Computed values

* ZnMn2SiS5 (I4/mmm): r2SCAN+rVV10 largest atomic moment 4.43 μB, magnetisation 0.00 T, lead of parallel spins over the best other order -64 meV per magnetic atom